Computed values

According to HSE06, Ag on Zn's site next to a vacancy of Zn in zinc-blende ZnS (F-43m) (remark: the host may rearrange around Ag_Zn–v_Zn(0); Ag_Zn–v_Zn can rearrange into a lower defect) has a M_tot (q = 0) of 1 Bohr magnetons. At the HSE06 level, a complex of a F-for-S substitution and a Se-for-S substitution in 2H-molybdenum disulfide (P6_3/mmc) (remark: F_S–Se_S(0) has its parts in two layers) shows a M_tot (q = 0) of 1 Bohr magnetons. At the HSE06 level, a Ga-for-Si substitution in 4H-silicon carbide (P6_3mc) shows a M_tot (q = 0) of 1 Bohr magnetons and a M_tot (q = -1) of 0 Bohr magnetons. According to HSE06, As on N's site next to Cd on Ga's site in wurtzite GaN (P63mc) (remark: As_N–Cd_Ga(+3) can rearrange into a lower defect; As_N–Cd_Ga can rearrange into a lower defect) has a M_tot (q = +3) of 0 Bohr magnetons. At the HSE06 level, S on O's site next to Zn on Ga's site in beta-Ga2O3 (C2/m) shows a M_tot (q = +3) of 0 Bohr magnetons, a M_tot (q = +1) of 0 Bohr magnetons and a M_tot (q = -1) of 0 Bohr magnetons. According to HSE06, a complex of a F-for-O substitution and a La-for-Al substitution in alpha-alumina (R-3c) (remark: the host may rearrange around F_O–La_Al(+3)) has a M_tot (q = +3) of 2 Bohr magnetons. At the HSE06 level, Al on Zr's site next to Ga on Zr's site in monoclinic ZrO2 (P21/c) shows a M_tot (q = 0) of 0 Bohr magnetons and a M_tot (q = -2) of 0 Bohr magnetons. At the HSE06 level, interstitial O next to interstitial O in HfZrO4 (Pc) (an ordered alloy) shows a M_tot (q = +2) of 0 Bohr magnetons and a M_tot (q = 0) of 0 Bohr magnetons. According to HSE06, a complex of a Ti-for-Hf substitution and an Y-for-Hf substitution in o-hafnium oxide (Pca2_1) has a M_tot (q = 0) of 1 Bohr magnetons, a M_tot (q = -1) of 0 Bohr magnetons, a M_tot (q = -2) of 1 Bohr magnetons and a M_tot (q = -3) of 2 Bohr magnetons. According to HSE06, a complex of a F-for-O substitution and a vacant O site in rutile titanium dioxide (P4_2/mnm) (remark: sensitive to the host's soft mode) has a M_tot (q = +1) of 2 Bohr magnetons and a M_tot (q = 0) of 3 Bohr magnetons.